VRh₃ (space group Pm3̄m), uniaxially strained by -0.75% along [111]
functional: DFT-PBEsol
calculated band gap: 0.0 eV

Ca₃Ga (space group P4₂/n)
functional: DFT (r2SCAN)
magnetic moment at the Ga site: -0.03 Bohr magnetons